DFT results

compound	symmetry	functional	result
Cs3AlS3	P21/c	r²SCAN+rVV10	average volume of cesium atoms by Bader partitioning 37.7 Å3; average volume of aluminum atoms by Bader partitioning 5.3 Å3; average volume of sulfur atoms by Bader partitioning 38.2 Å3
Pd15AuSn4	P4/mmm	DFT (r2SCAN)	average volume of palladium atoms by Bader partitioning 16.0 Å3; average volume of gold atoms by Bader partitioning 17.7 Å3; average volume of tin atoms by Bader partitioning 15.4 Å3